Simulation summary

At the r2SCAN meta-GGA level, orthorhombic YIr2AlB in Cmcm shows an average volume per atom of 16.2 Å³/atom.
At the DFT (PBEsol) level, tetragonal Ti4Mn3Rh in P4/mmm (uniaxial strain ∥ [110]: -3%) shows an average volume per atom of 13.0 Å³/atom.
At the r2SCAN+rVV10 level, Ag2PbPdCl8 in P2/m shows an average volume per atom of 24.5 Å³/atom.
According to r2SCAN+D3(BJ)-ATM, C8H8O2Te2 in P-1 (+1% biaxial strain in the (001) plane) has an average volume per atom of 11.9 Å³/atom.